| formula | space group | theory | magnetic moment [μB/atom] |
|---|---|---|---|
| MoAl3 | Immm, orthorhombic | DFT (r2SCAN) | 0.0 |
| NaNi12Zn2In25 | P2 | DFT (r2SCAN) | 0.0 |
| Hf2Co21B6 | Fm-3m, cubic | DFT (r2SCAN) | 0.9 |
| MgMnTeO6 | P312, trigonal | r²SCAN+U | 0.0 |